[r²SCAN] Ag7Au (P-1, triclinic): unit cell volume (Z = 1) = 138.4 Å³
[HSE] Hf2GaP (P63/mmc, hexagonal): unit cell volume (Z = 2) = 152.4 Å³
[GGA-PBE] half-Heusler LiCdP (F-43m, cubic): unit cell volume = 230.6 Å³, number of atoms in the cell = 12
[LDA] Th2MnN3 (C2/m, monoclinic): unit cell volume = 163.2 Å³, number of atoms in the cell = 12
[PET-OMAD-S (machine-learned potential)] BeAl2SiN4 (I-42m): unit cell volume (16 atoms) = 151.0 Å³
[CHGNet 0.3.0 (machine-learned potential)] rock-salt ZrC (Fm-3m): unit cell volume = 105.2 Å³, number of formula units Z = 4
[GGA-PBEsol] TaRuCo2 (P4/mmm, tetragonal): unit cell volume (Z = 1) = 50.12 Å³
[r²SCAN] NaBSiS4 (I-4, tetragonal): unit cell volume (Z = 2) = 281.4 Å³, volume per atom = 20.10 Å³
[r2SCAN+rVV10] MgSb2Te4 (R-3m, rhombohedral): unit cell volume (hexagonal axes, 21 atoms) = 654.6 Å³
[r2SCAN+rVV10] MgInAlS4 (P2/m, monoclinic): unit cell volume = 309.7 Å³, number of atoms in the cell = 14, volume per atom = 22.12 Å³
[r²SCAN] Sb2O5 (Fdd2, orthorhombic): unit cell volume (56 atoms) = 681.5 Å³
[optPBE-vdW] Ta2VSi2Ge (Cmmm, orthorhombic): unit cell volume (Z = 2) = 187.1 Å³
[EAM (force field)] FePtNi2 (P4/mmm): unit cell volume = 46.36 Å³, number of formula units Z = 1, volume per atom = 11.59 Å³
[r²SCAN] Zr2NiS4 (Cm, monoclinic): unit cell volume (Z = 2) = 270.7 Å³, volume per atom = 19.34 Å³
[r²SCAN] Au2AlGe3As (Pmma): unit cell volume (14 atoms) = 300.6 Å³
[MACE-MPA-0 (machine-learned potential)] Gd5ScTeO12 (P1, triclinic): unit cell volume (19 atoms) = 267.3 Å³
[HSEsol] Sc9Hf2Zr (Immm, orthorhombic): unit cell volume (24 atoms) = 564.8 Å³, volume per atom = 23.54 Å³
[r²SCAN] CoMnFeCrN4 (I-4, tetragonal): unit cell volume (Z = 2) = 169.9 Å³
[r²SCAN] cubic perovskite BaPbO3: unit cell volume (5 atoms) = 79.40 Å³
[r2SCAN+rVV10] SrRh2Sb2 (P4/nmm, tetragonal): unit cell volume (10 atoms) = 218.3 Å³, volume per atom = 21.83 Å³
[HSEsol] CmCdO2 (P4/mmm, tetragonal): unit cell volume = 58.98 Å³, number of atoms in the cell = 4
[GGA-PBEsol] Ag2Zn2InGa (Pm): unit cell volume = 103.3 Å³, number of formula units Z = 1, volume per atom = 17.22 Å³
[HSE] Sr2AgAu4Sb3 (P-4m2, tetragonal): unit cell volume = 248.6 Å³, number of atoms in the cell = 10
[SevenNet-0 (machine-learned potential)] monoclinic ZrO2 (P21/c): unit cell volume (12 atoms) = 146.6 Å³
[r²SCAN] Ba4Ag (Pm-3m, cubic): unit cell volume = 295.8 Å³, number of atoms in the cell = 5
[r²SCAN] PdAl2 (Fm-3m, cubic): unit cell volume = 205.4 Å³, number of atoms in the cell = 12, volume per atom = 17.11 Å³
[PET-OMat-S (machine-learned potential)] InAg2Sb (P21/m, monoclinic): unit cell volume = 180.6 Å³, number of formula units Z = 2
[r²SCAN] Ca2Fe3B5 (C2, monoclinic): unit cell volume = 241.4 Å³, number of formula units Z = 2, volume per atom = 12.07 Å³
[r2SCAN+U] Li2W2O7 (P-1, triclinic): unit cell volume (Z = 2) = 271.9 Å³, volume per atom = 12.36 Å³
[HSE] KSO4 (P-1, triclinic) (remark: doubtful: it relaxed to a cell whose proportions differ from the given one's by over 8%): unit cell volume = 193.4 Å³, number of formula units Z = 2
[r²SCAN] Cs2CeI3Br3 (P1, triclinic): unit cell volume (9 atoms) = 392.5 Å³
[r²SCAN] LiSc8(NH)(NH2)3F20 (P1, triclinic): unit cell volume (40 atoms) = 481.2 Å³